Calculated properties

crystal	symmetry	method	result
monoclinic C₇H₄N₄S	P2₁/c	r2SCAN+rVV10	conduction-band density-of-states effective mass 7.5 mₑ; electron effective density of states (Nc) at room temperature 5.2e+20 cm^-3; energy separation between the two lowest conduction bands 0.00 eV; mh 3.6 mₑ; mh* (DOS) 3.3 mₑ; effective DOS Nv (T = 300 K) 1.5e+20 cm^-3
Rb2OsBrCl6	P-1	r2SCAN+rVV10	conduction-band density-of-states effective mass 11 mₑ; electron effective density of states (Nc) at room temperature 9.4e+20 cm^-3; E(next same-spin CB) − E(lowest CB) 0.02 eV; mh 5.4 mₑ; mh* (DOS) 11 mₑ; effective DOS Nv (T = 300 K) 8.8e+20 cm^-3
KCaAsI6	P312	r2SCAN+rVV10	conduction-band density-of-states effective mass 3.7 mₑ; electron effective density of states (Nc) at room temperature 1.8e+20 cm^-3; energy separation between the two lowest conduction bands 0.03 eV; mh 4.5 mₑ; mh* (DOS) 10 mₑ; effective DOS Nv (T = 300 K) 8.4e+20 cm^-3
KCrAlH6	P-6m2	DFT-r2SCAN	conduction-band density-of-states effective mass 1.7 mₑ; electron effective density of states (Nc) at room temperature 5.3e+19 cm^-3; E(next same-spin CB) − E(lowest CB) 0.37 eV; mh 0.59 mₑ; mh* (DOS) 1.7 mₑ; effective DOS Nv (T = 300 K) 5.5e+19 cm^-3